Computed values

Rh<sub>2</sub>AuGa<sub>2</sub> (space group P4/mbm, #127) by r²SCAN -> PDOS(E<sub>F</sub>) of rhodium 4d orbitals per eV per atom of Rh 0.49, PDOS(E<sub>F</sub>) of gold 5d orbitals per eV per atom of Au 0.15, PDOS(E<sub>F</sub>) of gallium 4s orbitals per eV per atom of Ga 0.030, PDOS(E<sub>F</sub>) of gallium 4p orbitals per eV per atom of Ga 0.34
Pt<sub>5</sub>Cu<sub>2</sub>Si (space group Pbam, #55) by r²SCAN -> PDOS(E<sub>F</sub>) of platinum 5d orbitals per eV per atom of Pt 0.55, PDOS(E<sub>F</sub>) of copper 3d orbitals per eV per atom of Cu 0.33, PDOS(E<sub>F</sub>) of silicon 3p orbitals per eV per atom of Si 0.30
Ba<sub>3</sub>Cu<sub>4</sub>Al<sub>2</sub> (space group C2/m, #12) by r²SCAN -> PDOS(E<sub>F</sub>) of barium 5d orbitals per eV per atom of Ba 0.76, PDOS(E<sub>F</sub>) of copper 3d orbitals per eV per atom of Cu 0.13, PDOS(E<sub>F</sub>) of aluminum 3p orbitals per eV per atom of Al 0.89
PdAuS<sub>2</sub> (space group R-3m, #166) by r²SCAN -> PDOS(E<sub>F</sub>) of palladium 4d orbitals per eV per atom of Pd 0.77, PDOS(E<sub>F</sub>) of gold 5d orbitals per eV per atom of Au 0.096, PDOS(E<sub>F</sub>) of sulfur 3p orbitals per eV per atom of S 0.51
CrRhPt<sub>2</sub> (space group I4/mmm, #139) by r²SCAN -> PDOS(E<sub>F</sub>) of chromium 3d orbitals per eV per atom of Cr 1.15, PDOS(E<sub>F</sub>) of rhodium 4d orbitals per eV per atom of Rh 1.33, PDOS(E<sub>F</sub>) of platinum 5d orbitals per eV per atom of Pt 0.74
MnIn<sub>2</sub>F<sub>5</sub> (space group Pbcn, #60) by r2SCAN+U -> PDOS(E<sub>F</sub>) of manganese 3d orbitals per eV per atom of Mn 0.015, PDOS(E<sub>F</sub>) of indium 5s orbitals per eV per atom of In 0.55, PDOS(E<sub>F</sub>) of indium 5p orbitals per eV per atom of In 0.076, PDOS(E<sub>F</sub>) of fluorine 2p orbitals per eV per atom of F 0.053
YAuZnGa<sub>2</sub> (space group I-4m2, #119) by r²SCAN -> PDOS(E<sub>F</sub>) of yttrium 4d orbitals per eV per atom of Y 0.66, PDOS(E<sub>F</sub>) of gold 5d orbitals per eV per atom of Au 0.088, PDOS(E<sub>F</sub>) of zinc 3d orbitals per eV per atom of Zn 0.013, PDOS(E<sub>F</sub>) of gallium 4s orbitals per eV per atom of Ga 0.039, PDOS(E<sub>F</sub>) of gallium 4p orbitals per eV per atom of Ga 0.30
CaRuPd<sub>2</sub>Ga<sub>4</sub> (space group R-3m, #166) by r²SCAN -> PDOS(E<sub>F</sub>) of calcium 3d orbitals per eV per atom of Ca 0.29, PDOS(E<sub>F</sub>) of ruthenium 4d orbitals per eV per atom of Ru 0.56, PDOS(E<sub>F</sub>) of palladium 4d orbitals per eV per atom of Pd 0.17, PDOS(E<sub>F</sub>) of gallium 4s orbitals per eV per atom of Ga 0.032, PDOS(E<sub>F</sub>) of gallium 4p orbitals per eV per atom of Ga 0.25
VFe6Sn (space group P4/mmm) by r²SCAN -> PDOS(E<sub>F</sub>) of vanadium 3d orbitals per eV per atom of V 0.43, PDOS(E<sub>F</sub>) of iron 3d orbitals per eV per atom of Fe 0.71, PDOS(E<sub>F</sub>) of tin 5s orbitals per eV per atom of Sn 0.049, PDOS(E<sub>F</sub>) of tin 5p orbitals per eV per atom of Sn 0.19
Na<sub>2</sub>FeN<sub>2</sub> (space group Ibam, #72) by r²SCAN -> PDOS(E<sub>F</sub>) of iron 3d orbitals per eV per atom of Fe 0.14, PDOS(E<sub>F</sub>) of nitrogen 2p orbitals per eV per atom of N 0.15
Zr<sub>2</sub>V<sub>3</sub>Rh (space group R-3m, #166) by r²SCAN -> PDOS(E<sub>F</sub>) of zirconium 4d orbitals per eV per atom of Zr 0.32, PDOS(E<sub>F</sub>) of vanadium 3d orbitals per eV per atom of V 0.58, PDOS(E<sub>F</sub>) of rhodium 4d orbitals per eV per atom of Rh 0.19
Sc2Ru2In (space group Immm) by r²SCAN -> PDOS(E<sub>F</sub>) of scandium 3d orbitals per eV per atom of Sc 0.34, PDOS(E<sub>F</sub>) of ruthenium 4d orbitals per eV per atom of Ru 0.51, PDOS(E<sub>F</sub>) of indium 5s orbitals per eV per atom of In 0.041, PDOS(E<sub>F</sub>) of indium 5p orbitals per eV per atom of In 0.33
Au<sub>2</sub>SnP<sub>2</sub> (space group Cmcm, #63) by r²SCAN -> PDOS(E<sub>F</sub>) of gold 5d orbitals per eV per atom of Au 0.094, PDOS(E<sub>F</sub>) of tin 5s orbitals per eV per atom of Sn 0.071, PDOS(E<sub>F</sub>) of tin 5p orbitals per eV per atom of Sn 0.78, PDOS(E<sub>F</sub>) of phosphorus 3p orbitals per eV per atom of P 0.17
Sc8IrAu2 (space group C2/m) by r²SCAN -> PDOS(E<sub>F</sub>) of scandium 3d orbitals per eV per atom of Sc 0.39, PDOS(E<sub>F</sub>) of iridium 5d orbitals per eV per atom of Ir 0.091, PDOS(E<sub>F</sub>) of gold 5d orbitals per eV per atom of Au 0.042
SrYRu<sub>2</sub>Si<sub>2</sub> (space group P4mm, #99) by r²SCAN -> PDOS(E<sub>F</sub>) of strontium 4d orbitals per eV per atom of Sr 0.90, PDOS(E<sub>F</sub>) of yttrium 4d orbitals per eV per atom of Y 0.82, PDOS(E<sub>F</sub>) of ruthenium 4d orbitals per eV per atom of Ru 0.49, PDOS(E<sub>F</sub>) of silicon 3p orbitals per eV per atom of Si 0.31
La<sub>2</sub>Ru<sub>5</sub>Si<sub>4</sub> (space group Fmmm, #69) by r²SCAN -> PDOS(E<sub>F</sub>) of lanthanum 5d orbitals per eV per atom of La 0.24, PDOS(E<sub>F</sub>) of lanthanum 4f orbitals per eV per atom of La 0.028, PDOS(E<sub>F</sub>) of ruthenium 4d orbitals per eV per atom of Ru 0.16, PDOS(E<sub>F</sub>) of silicon 3p orbitals per eV per atom of Si 0.095